DFT results

With LDA, we obtain for LaRu2SiAs (I4mm, #107) a unit-cell volume of 174.4 Å³ and a number of atoms in the cell of 10.